According to r2SCAN with HSE06 band edges, an O<sub>i</sub> center in minrecordite CaZn(CO<sub>3</sub>)<sub>2</sub> (at the chemical potential limit most favorable to the defect) has a formation energy ΔE<sub>f</sub> with the Fermi level at the center of the bandgap of 2.48 eV. According to r2SCAN, trigonal Ti<sub>6</sub>O in P-31c has an optical absorption per unit volume of a small spherical particle in water between 400 and 700 nm of 12 μm²/μm³ and an optical absorption per unit volume of a small spherical particle in water between 700 and 1350 nm of 4.0 μm²/μm³. According to r2SCAN, hexagonal Hf<sub>6</sub>BBi<sub>2</sub> in P-62m has a magnitude of C<sub>Q</sub>(Bi) of 35.8 MHz and a highest NQR transition frequency for Bi of 5.96 MHz. According to r2SCAN, TlGaGeF6 in C2 has an electron effective mass of 2.40 m_e. At the r2SCAN level, ZrNiSi2 in Immm shows a R at λ = 450 nm of 49 %, a R at λ = 550 nm of 50 %, a R at λ = 633 nm of 50 % and a R at λ = 650 nm of 50 %. At the r2SCAN level, monoclinic Ni<sub>3</sub>PdSi<sub>4</sub> in P2<sub>1</sub>/m (T/K = 600) (remark: metallic, and in good metals electrons carry most of the heat; by r2SCAN, their part is 52 W/(m K) at 300 K; the lattice part leaves out scattering by electrons, so may be too high) shows a κ<sub>L</sub> along a of 3.3 W/m-K, a phonon thermal conductivity along b of 3.0 W/m-K and a lattice thermal conductivity along the c axis of 3.0 W/m-K. At the r2SCAN+rVV10 with HSE06 band edges level, Pbam PbZrO<sub>3</sub> (100) contacted by I4/mmm TiH<sub>2</sub> (101) (remark: this method failed a lab check: a barrier's change between two metals on one substrate) shows a Schottky barrier Φ<sub>n</sub> of 1.36 eV and a Schottky barrier Φ<sub>p</sub> of 2.18 eV. At the r2SCAN+rVV10 with HSE06 band edges level, a Cl<sub>O</sub> center in orthorhombic V<sub>2</sub>O<sub>5</sub> (vanadia) in Cmcm (at (0, 0.04, 0.12), Wyckoff 8f, μ<sub>i</sub> from equilibrium with the crystal's decomposition phases) shows a ΔE<sub>f</sub>(q = +1) with the Fermi energy at the VBM of -0.45 eV, a ΔE<sub>f</sub>(q = 0) with the Fermi energy at the VBM of 2.26 eV and a ΔE<sub>f</sub>(q = -1) with the Fermi energy at the VBM of 6.89 eV. According to HSE06, NaAgTe2O7 in Imma (remark: doubtful: it includes the strain energy of another functional's geometry) has a ΔH<sub>mix</sub> relative to Ag<sub>2</sub>Te<sub>2</sub>O<sub>7</sub> (Imma) and Na<sub>2</sub>Te<sub>2</sub>O<sub>7</sub> (Imma) of -8.742 meV per atom. According to HSE06, N on Te's site in HgCdTe2 in P-4m2 (remark: further charges may be stable) has an ε(+1/-1) − E<sub>v</sub> of 0.05 eV and an E<sub>c</sub> − ε(+1/-1) of 0.67 eV. At the G0W0 from r2SCAN (with r2SCAN's spin-orbit coupling added) level, trigonal Mg<sub>2</sub>ZnO<sub>3</sub> in P-3m1 shows a calculated lowest direct G₀W₀ quasiparticle gap including SOC of 6.05 eV and a calculated G0W0+SOC direct–fundamental gap difference of 0.12 eV. At the r2SCAN+rVV10 level, hexagonal SrPtSb in P6<sub>3</sub>/mmc shows an occupation n_5d per Pt atom of 9.3, a DOS-weighted average of E − E<sub>F</sub> over occupied Pt 5d states of -2.93 eV, an occupation n_5s per Sb atom of 1.7, a DOS-weighted average of E − E<sub>F</sub> over occupied Sb 5s states of -9.62 eV, an occupation n_5p per Sb atom of 4.0 and a DOS-weighted average of E − E<sub>F</sub> over occupied Sb 5p states of -2.83 eV.